Simulation summary

InGa2P2As in P1 / GGA-PBEsol / unit cell volume (Z = 2) 270.9 Å³
Sr16MoSi7O32 in P1 / r²SCAN0 / unit-cell volume (Z = 1) 786.8 Å³
BiClS<sub>2</sub>Sr in #12 / r²SCAN / unit cell volume 587.7 Å³ / number of atoms in the cell 20 / volume per atom 29.38 Å³
LiICl2 in R-3m / PBEsol+D3(BJ) / unit cell volume (hexagonal axes, 12 atoms) 345.1 Å³ / volume per atom 28.76 Å³
ordered Cs<sub>1.5</sub>Rb<sub>0.5</sub>AuSb in #6 / MACE-MPA-0 (machine-learned potential) / volume of the conventional unit cell (8 atoms) 338.0 Å³ / volume per atom 42.25 Å³
BaSrLa2Au8 in Immm / r²SCAN+D3(BJ)-ATM / conventional cell volume (24 atoms) 609.5 Å³
Cu<sub>4</sub>HfTe<sub>4</sub> in #215 / r²SCAN+rVV10 / volume of the unit cell (Z = 1) 219.2 Å³
Ag<sub>2</sub>Se<sub>4</sub>ZnZr in #42 / AM05 / cell volume (Z = 4) 822.2 Å³
As<sub>3</sub>Ga<sub>4</sub>N in #215 / GGA-PBEsol / conventional cell volume (8 atoms) 154.9 Å³
Al2AsP in P-4m2 / PET-OMAD-S (machine-learned potential) / unit-cell volume 86.51 Å³ / number of atoms in the cell 4 / volume per atom 21.63 Å³
InO<sub>2</sub>Ta in #2 / r²SCAN / volume of the unit cell (72 atoms) 1144 Å³
bismuth oxysulfide (Bi<sub>2</sub>O<sub>2</sub>S) in #58 / r²SCAN / conventional cell volume (Z = 2) 180.5 Å³
aluminum (Al) in #191 / GGA-PBEsol / unit cell volume (1 atom) 18.40 Å³ / volume per atom 18.40 Å³
gold monoselenide (AuSe) in #12 / r²SCAN+D4 / unit-cell volume (8 atoms) 191.8 Å³
A15 GaNb<sub>3</sub> / GGA-PBEsol / unit cell volume 134.1 Å³ / number of atoms in the cell 8
ordered Zn<sub>0.25</sub>Cd<sub>0.75</sub>S<sub>0.875</sub>Se<sub>0.125</sub> in #156 / r²SCAN / volume of the conventional unit cell 389.7 Å³ / number of atoms in the cell 16